{"formula": "orthorhombic scandium iron gallium carbide (ScFe2GaC)", "sg": "Cmcm, no. 63", "xc": "DFT-r2SCAN", "11 component of the elastic stiffness tensor in Voigt notation [GPa]": 170, "12 component of the elastic stiffness tensor in Voigt notation [GPa]": 115, "13 component of the elastic stiffness tensor in Voigt notation [GPa]": 109, "22 component of the elastic stiffness tensor in Voigt notation [GPa]": 181, "23 component of the elastic stiffness tensor in Voigt notation [GPa]": 82.0, "33 component of the elastic stiffness tensor in Voigt notation [GPa]": 263}
{"formula": "glassy Se0.5Sb0.25Te0.2Ag0.05", "xc": "r2SCAN+rVV10", "remark": "a learned potential made the glass; this method failed its lab check; its conductivities tend to be low", "Allen–Feldman thermal conductivity κ_AF at T = 600 K [W m⁻¹ K⁻¹]": 0.164}
{"formula": "triclinic thallium neptunium tin chloride (TlNpSn2Cl8)", "sg": "P-1, no. 2", "xc": "r2SCAN+U", "Np local moment [μ_B]": 3.70}
{"formula": "Sc3Cu8Ag", "sg": "P3m1", "xc": "DFT-r2SCAN", "number of electrons in occupied 3d states per Sc atom": 1.9, "normalized first moment of the occupied Sc 3d projected density of states about E_F [eV]": -2.15, "number of electrons in occupied 3d states per Cu atom": 9.7, "normalized first moment of the occupied Cu 3d projected density of states about E_F [eV]": -3.27, "number of electrons in occupied 4d states per Ag atom": 9.8, "normalized first moment of the occupied Ag 4d projected density of states about E_F [eV]": -5.23}
{"formula": "amorphous Zr43Mg40Ta17", "xc": "DFT-r2SCAN", "remark": "a learned potential made the glass", "mass density (ρ) [g/cm^3]": 6.030, "average coordination number": 12.211, "mean bond length ⟨d⟩ [Å]": 3.137, "formation energy [eV/atom]": 0.186}
{"formula": "tetragonal silver mercury indium selenide (AgHg2InSe4)", "sg": "I-42m, no. 121", "xc": "DFT-HSE06", "calculated min. direct gap [eV]": 0.36}
{"formula": "Be4Te3Se", "sg": "Amm2", "case": "+3% biaxial strain in the (010) plane", "xc": "GFN1-xTB (tight binding)", "lowest zone-centre optic mode frequency (negative when imaginary) [cm⁻¹]": 45.37}
{"formula": "orthorhombic actinium cobalt silicide (Ac2CoSi3)", "sg": "Fmmm, no. 69", "xc": "DFT-r2SCAN", "PDOS(E_F) of actinium 6d orbitals per eV per atom of Ac": 0.53, "PDOS(E_F) of actinium 5f orbitals per eV per atom of Ac": 0.061, "PDOS(E_F) of cobalt 3d orbitals per eV per atom of Co": 0.76, "PDOS(E_F) of silicon 3p orbitals per eV per atom of Si": 0.13}